| compound | symmetry | functional | formation energy relative to the convex hull [meV/atom] | cohesive energy (E_coh) [eV atom⁻¹] | electronic DOS g(E_F) [per eV per atom] | bare electronic specific heat coefficient γ [mJ/(mol K²)] | density ρ [g/cm^3] | formation enthalpy with spin-orbit coupling [eV atom⁻¹] |
|---|---|---|---|---|---|---|---|---|
| cubic MgHfCo2 | Fm-3m | DFT-r2SCAN | 78 | 4.53 | 0.37 | 3.44 | 9.10 | -0.152 |